## rhombohedral As2 La1 Ti1 in R3̄m, No. 166
r2SCAN meta-GGA results
closest Ti–As contact distance: 2.67 angstrom
closest La–As contact distance: 3.01 angstrom

## Cr2O3 in R-3c
PBE0 results
remark: of the electrons alone, at long wavelengths
refraction index: 2.28
linear birefringence: 0.0392
observed: refractive index = 2.55 (hexagonal)

## IGZO (InGaZnO₄), Naᵢ migration, ordered crystalline, singly positive
RPA+ on r²SCAN's orbitals results
remark: this method missed its lab check
migration energy along the [0 1 0] direction: 0.79 eV

## cubic erbium trialuminide (ErAl₃) in Pm3̄m, No. 221
r2SCAN meta-GGA results
Er 5d partial density of states at the Fermi level per eV per Er atom: 0.42
Al 3p partial density of states at the Fermi level per eV per Al atom: 0.17

## tetragonal ordered Cs₀.₅Rb₁.₅Te in P4̄m2, No. 115
rMS-RPBEl results
calculated E_gap: 2.39 eV

## orthorhombic Cr1 P1 Ta1 in Pnma, No. 62, (001)-oriented surface, Cr termination above P
r2SCAN meta-GGA results
work function Φ: 4.19 eV

## triclinic Al1 Ga1 Se3 Te1 Zn1 in P1, No. 1
r²SCAN+rVV10 results
bulk modulus (K): 43.9 GPa

## orthorhombic Cu5 Pd4 in Immm, No. 71
r2SCAN meta-GGA results
R(450 nm): 55 %
R(550 nm): 60 %
R(633 nm): 65 %
R(650 nm): 65 %